Calculated properties

Within r²SCAN+rVV10, CsSbP2S7 (C2) is found to have a unit cell volume (Z = 2) of 585.2 Å³. Ga4Ge3SiSe4 (P-3m1) was studied in r²SCAN+D4, where its cell volume equals 572.9 Å³ and its number of formula units Z equals 2.